First-principles data

According to r²SCAN, Sc2NbB6 (scandium niobium boride) [P6/mmm] has an E above hull of 0.0 meV per atom, a cohesive energy per atom of 6.69 eV atom⁻¹, a Fermi-level density of states of 0.18 per eV per atom, a γ_band of 3.78 mJ/(mol K²) and a calculated density of 4.75 g/cm3.
At the r²SCAN level, Y2Sc2Si2N [I4/mmm] shows an E above hull of 0.0 meV per atom, a cohesive energy per atom of 5.58 eV atom⁻¹, a Fermi-level density of states of 0.62 per eV per atom, a γ_band of 10.15 mJ/(mol K²) and a calculated density of 4.06 g/cm3.
At the PBEsol+DMFT level, the (0 0 1) surface of TiCoP (titanium cobalt phosphide) [Pnma] (slab thickness = 6.8 Å) shows an electronic specific heat coefficient of 7.833 mJ/(mol K²).
At the r²SCAN level, amorphous Fe61Co16B12Si11 alloy (remark: a learned potential made the glass) shows a S_vib(300 K) of 3.09 k_B per atom and a zero-point energy of 46.5 meV per atom.
At the r2SCAN+rVV10 level, Hg2CdSeS2 [Cmc21] shows a 50 K vibrational entropy of 69.6 J/(mol K), a 100 K vibrational entropy of 127.8 J/(mol K), a 200 K vibrational entropy of 211.2 J/(mol K), a 298 K vibrational entropy of 266.4 J/(mol K), a 600 K vibrational entropy of 368.4 J/(mol K) and a 1000 K vibrational entropy of 444.0 J/(mol K).
At the r2SCAN+rVV10 level, a-Nb2O5-Ga2O3-SiO2 (14 mol% Ga2O3 and 13.1 mol% SiO2, balance Nb2O5) (remark: a learned potential made the glass) shows a S_vib(300 K) of 2.32 k_B per atom and a zero-point energy of 73.7 meV per atom.
At the r²SCAN level, LaY4Au5 [P4/mmm] shows an E above hull of 47 meV per atom, a cohesive energy per atom of 4.65 eV atom⁻¹, a Fermi-level density of states of 0.57 per eV per atom, a γ_band of 13.4 mJ/(mol K²), a calculated density of 10.35 g/cm3 and a formation energy E_f calculated with spin–orbit coupling (SOC) of -0.926 eV atom⁻¹.
According to r2SCAN+rVV10, a-Hf0.75Si0.25O1.56N0.3 (remark: a learned potential made the glass) has a S_vib(300 K) of 2.27 k_B per atom and a zero-point energy of 76.8 meV per atom.
According to r2SCAN+U+rVV10, CsCoFe2Cl8 (cesium cobalt iron chloride) [P-1] has an E above hull of 94 meV per atom, a Fermi-level density of states of 0.64 per eV per atom, a γ_band of 18.1 mJ/(mol K²) and a calculated density of 2.98 g/cm3.
At the r²SCAN level, Ba2Pt5Au12 intermetallic [R-3m] shows an E above hull of 59 meV per atom, a cohesive energy per atom of 4.17 eV atom⁻¹, a Fermi-level density of states of 0.42 per eV per atom, a γ_band of 18.6 mJ/(mol K²), a calculated density of 16.14 g/cm3 and a formation energy E_f calculated with spin–orbit coupling (SOC) of -0.292 eV atom⁻¹.
At the r²SCAN level, Ti6CoNi5 intermetallic [C2/m] shows an E above hull of 43 meV per atom, a cohesive energy per atom of 5.03 eV atom⁻¹, a Fermi-level density of states of 0.75 per eV per atom, a γ_band of 21.2 mJ/(mol K²) and a calculated density of 6.62 g/cm3.
At the PBEsol+DMFT level, Ni2Cu intermetallic [P-3m1] shows an electronic specific heat coefficient of 39.60 mJ/(mol K²).
According to PBEsol+DMFT, TaNiCoCu3 intermetallic [R3m] has an electronic specific heat coefficient of 14.544 mJ/(mol K²).
At the r²SCAN level, Ti3AlC4 (titanium aluminum carbide) [Pm-3m] shows a gravimetric heat capacity (T = 300 K) of 0.668 J/g·K and a C_el of 1.6 J/(mol K).
According to PET-MAD, harmonic, on a structure that the potential relaxed and DFT didn't, ZnIn2SnO6 (zinc indium tin oxide) [Pcca] has an edge ratio ν_high/ν_low of the lowest-lying vibrational band gap predicted by an ML potential (1 for a gapless spectrum) of 1, a ZPE (MLIP) of 62.2 meV per atom and a MLIP vibrational entropy S_vib at 298 K of 202 J/(mol K).
At the r2SCAN+rVV10 level, Bi2Cu2InO4Se2 [I4/mmm] shows an E above hull of 1 meV per atom, a cohesive energy per atom of 4.04 eV atom⁻¹, a Fermi-level density of states of 0.19 per eV per atom, a γ_band of 5.0 mJ/(mol K²), a calculated density of 8.24 g/cm3 and a formation energy E_f calculated with spin–orbit coupling (SOC) of -0.982 eV atom⁻¹.
According to r2SCAN+rVV10, amorphous Si58C19H16O7 at 2.292 g/cm³ (remark: a learned potential made the glass) has a S_vib(300 K) of 1.64 k_B per atom and a zero-point energy of 104 meV per atom.
At the r²SCAN level, Ta2Mn3Ge (tantalum manganese germanide) [P63/mmc] shows an E above hull of 0.0 meV per atom, a cohesive energy per atom of 5.14 eV atom⁻¹, a Fermi-level density of states of 0.75 per eV per atom, a γ_band of 10.68 mJ/(mol K²), a calculated density of 11.9 g/cm3 and a formation energy E_f calculated with spin–orbit coupling (SOC) of -0.226 eV atom⁻¹.
According to GGA-PBEsol, Hf2N2S [Immm] has a lowest zone-center optical phonon frequency (negative if imaginary) of 93.78 cm-1, an isotropically averaged linear thermal expansion coefficient (TEC) at 300 K of 3.975 ppm/K, a thermodynamic Grüneisen parameter γ_th at 300 K of 0.851, a constant-pressure heat capacity (Cp) at 300 K of 98.20 J/(mol K) and an entropy at 298.15 K of 116.60 J/(mol K).
At the r²SCAN level, PtCu4Au5 intermetallic [P4/mmm] shows an E above hull of 43 meV per atom, a cohesive energy per atom of 3.88 eV atom⁻¹, a Fermi-level density of states of 0.32 per eV per atom, a γ_band of 7.5 mJ/(mol K²), a calculated density of 16.01 g/cm3 and a formation energy E_f calculated with spin–orbit coupling (SOC) of -0.048 eV atom⁻¹.
At the PBEsol+DMFT level, Mo6AlGe (molybdenum aluminum germanide) [Pm-3] shows an electronic specific heat coefficient of 10.872 mJ/(mol K²).
At the r²SCAN level, Au5Zn6 intermetallic [Immm] shows an E above hull of 16 meV per atom, a cohesive energy per atom of 2.57 eV atom⁻¹, a Fermi-level density of states of 0.27 per eV per atom, a γ_band of 7.0 mJ/(mol K²), a calculated density of 12.79 g/cm3 and a formation energy E_f calculated with spin–orbit coupling (SOC) of -0.217 eV atom⁻¹.
According to r²SCAN, LaCoC2 (lanthanum cobalt carbide) [Cc] has a 50 K vibrational entropy of 5.6 J/(mol K), a 100 K vibrational entropy of 22.8 J/(mol K), a 200 K vibrational entropy of 56.4 J/(mol K), a 298 K vibrational entropy of 84.0 J/(mol K), a 600 K vibrational entropy of 142.4 J/(mol K) and a 1000 K vibrational entropy of 190.4 J/(mol K).
At the PET-OMAD-S (machine-learned potential) level, tripotassium arsenide (K3As) [P63/mmc] shows an entropy at 298.15 K of 196.36 J/(mol K).